Calculated properties

[PBE] TiWO5 (Pmm2): cell volume V (14 atoms) = 189.1 Å³
[HSE06] cubic RbCaCl3: volume of the unit cell = 157.5 Å³, number of formula units Z = 1